Computed values

Calculations on V2Pd2O7 [C2/c, #15] with r2SCAN yield an electron effective mass of 1.90 m_0.
Calculations on AgGeIO6 [P-31c] with r2SCAN yield a mean net atomic charge of Ag from Bader analysis of 0.82 e, a mean net atomic charge of Ge from Bader analysis of 2.52 e, a mean net atomic charge of I from Bader analysis of 3.55 e and a mean net atomic charge of O from Bader analysis of -1.15 e.
With r2SCAN with HSE06 band edges, we obtain for Be_Al in zinc blende AlAs (at the chemical potential limit most favorable to the defect) a ΔH_f (E_F = E_VBM + E_g/2) of 0.11 eV.
Calculations on VAg2Br6 [C2/c, #15] with r2SCAN+U+rVV10 yield a ΔH_f of -0.53 eV per atom.
Calculations on ordered Ta0.125Nb0.875P [Cmm2, #35] with HSE06 yield a ΔH_f of -1.18 eV per atom.
Calculations on Ti2Rh [I4/mmm] (-3% uniaxial strain along [001]) with AM05 (remark: without LO-TO splitting) yield an ω_max(Γ) of 351 cm⁻¹.
With r2SCAN, we obtain for LiCu2SbS4 [I-42m] a m_e* in the ab plane of 0.22 m_0 and a m_e* along c of 0.19 m_0.
Calculations on Y2PdIn [Fm-3m] with r2SCAN yield a shear modulus of 17 GPa and a modulus of elasticity in tension of 46 GPa.
Calculations on VRh2Ir [Ama2] with r2SCAN yield a CIE 1976 lightness of 88, a colour parameter a* of -1, a b* of -1 and a colour coordinate C* (CIELAB) of 1.
With r2SCAN+rVV10, we obtain for PdSnSe2 [Pmn21] a mean atomic volume of 21.7 Å^3/atom.
With r2SCAN+U shifted to the HSE06 gap, we obtain for ZnCrSi4O10 [P4/ncc] a refractive index in the long-wavelength limit of 1.65, a high-frequency relative permittivity of 2.71, an optical constant n at 589 nm of 1.66, a static electronic birefringence of 0.003, a double refraction for 589 nm light of 0.002 and a constringence of 58.
With r2SCAN+rVV10, we obtain for the (100) surface plane of BiIn2Se [I4_1/amd, #141] a surface energy σ of 0.46 J/m2.